{"compound": "HfZrGa2", "space_group": "Amm2", "method": "r²SCAN", "C11 [GPa]": 223, "C12 [GPa]": 104, "C13 [GPa]": 50.3, "C22 [GPa]": 181, "C23 [GPa]": 74.6, "C33 [GPa]": 291}
{"compound": "BiScSe₃", "space_group": "R3m", "system": "electron transport", "method": "r²SCAN + SOC", "remark": "The undoped crystal's own electrons and holes change the coefficient by 10 μV/K or more up to 10¹⁸ per cm³ at 600 K and up to 10¹⁹ at 900 K, and the second set's often at heavier doping and lower temperature too. Those values hang on the gap, and on giving electrons and holes the same relaxation time. r2SCAN usually makes a gap too narrow. HSE06 gives these bands a gap of 0.65 eV", "maximum PF/τ at 300 K [×10¹⁰ W/(m K² s)]": 2.7, "maximum PF/τ at 600 K [×10¹⁰ W/(m K² s)]": 7.9, "maximum PF/τ at 900 K [×10¹⁰ W/(m K² s)]": 13}
{"compound": "a-Si₀.₆₂Mg₀.₃₈O₀.₅₇₂N₀.₆₉₉", "method": "r²SCAN+rVV10", "remark": "a learned potential made the glass; this method failed its lab check; its conductivities tend to be low", "Allen–Feldman κ at 100 K [W/(m K)]": 0.511, "Allen–Feldman κ at 150 K [W/(m K)]": 0.788, "Allen–Feldman κ at 200 K [W/(m K)]": 0.989, "Allen–Feldman κ at 250 K [W/(m K)]": 1.13, "Allen–Feldman κ at 400 K [W/(m K)]": 1.38, "Allen–Feldman κ at 500 K [W/(m K)]": 1.46}
{"compound": "La₂Y₃Ge₄", "space_group": "P2₁/c", "method": "r²SCAN", "occupation n_5d per La atom": 2.0, "EF-referenced center of mass of the occupied La 5d partial DOS [eV]": -1.97, "occupation n_4f per La atom": 0.2, "EF-referenced center of mass of the occupied La 4f partial DOS [eV]": -1.24, "occupation n_4d per Y atom": 1.9, "EF-referenced center of mass of the occupied Y 4d partial DOS [eV]": -2.02}
{"compound": "AgZnInSe₃", "space_group": "Cm", "system": "temperature: 900, bands: hse06", "method": "Boltzmann transport at a constant relaxation time (r²SCAN's bands fitted to HSE06's, with spin-orbit coupling)", "S (undoped, T = 900 K) [μV/K]": -332}
{"compound": "Ga₂CrTeO₈", "space_group": "Cmmm", "system": "+2.4% (001) biaxial strain", "method": "HSE", "calculated energy gap [eV]": 2.00}
{"compound": "ZrSi₂C₃", "space_group": "Imm2", "system": "[010] axis strained uniaxially by +1.5%", "method": "sX-LDA", "calculated energy gap [eV]": 0.70}
{"compound": "V5Si3B", "space_group": "P63/mcm", "system": "(10-10) surface", "method": "r²SCAN", "E_surf [J m⁻²]": 2.57}